First-principles data

Within r2SCAN with HSE06 band edges, nickel on the antimony site (NiSb) in LaSb3O9 in Cmcm (Wyckoff position 8f (0, 0.38, 0.59)) (remark: further charges may be stable) is found to have a PL FWHM (300 K, electron capture, initial charge 0) of 0.60 eV.
Within r2SCAN+rVV10 with HSE06 band edges, hydrogen at an interstitial site (H(i)) in CaSrSe2 in P4/nmm is found to have a PL FWHM (300 K, electron capture, initial charge 0) of 0.49 eV.
Gallium on the silicon site (GaSi) in β-Si3N4 in P63/m was studied in DD-RSH-CAM (remark: further charges may be stable), where its PL FWHM (300 K, electron capture, initial charge 0) equals 0.72 eV.
Within r2SCAN with HSE06 band edges, nitrogen on the oxygen site (NO) in orthorhombic Zr2WO12P2 (on the 8d position, fractional coordinates 0.07, 0.35, 0.87) is found to have a PL FWHM (300 K, electron capture, initial charge 0) of 0.77 eV.
Zinc on the gallium site (ZnGa) in GaN was studied in HSE06 (remark: further charges may be stable), where its PL FWHM (300 K, electron capture, initial charge 0) equals 0.37 eV.
Fluorine on the oxygen site (FO) in SrAs2O6 in P-31m was studied in r2SCAN with HSE06 band edges (remark: further charges may be stable), where its emission FWHM at 300 K for hole capture in charge state -1 equals 0.78 eV.
Interstitial H in W2SeS3 in Pm was studied in r2SCAN+rVV10 with HSE06 band edges, where its emission FWHM at 300 K for hole capture in charge state 0 equals 0.17 eV.
Nitrogen on the selenium site (NSe) in ThOSe in P4/nmm was studied in r2SCAN with HSE06 band edges, where its PL FWHM (300 K, electron capture, initial charge 0) equals 0.48 eV.
Sr on Ba's site in cubic BaF2 in Fm-3m was studied in r2SCAN with HSE06 band edges, where its PL FWHM (300 K, electron capture, initial charge +1) equals 1.01 eV.
O vacancy in BaGeTeO6 in P-6c2 was studied in r2SCAN with HSE06 band edges (remark: further charges may be stable), where its PL FWHM (300 K, electron capture, initial charge +1) equals 0.73 eV.
Within r2SCAN with HSE06 band edges, carbon on the oxygen site (CO) in Ba3Te2O9 in P63/mmc (Wyckoff position 6h (0.86, 0.71, 0.25)) is found to have an emission FWHM at 300 K for hole capture in charge state +1 of 0.75 eV.
Magnesium on the neodymium site (MgNd) in NdSF in P4/nmm was studied in r2SCAN with HSE06 band edges (remark: further charges may be stable), where its PL FWHM (300 K, electron capture, initial charge 0) equals 0.48 eV.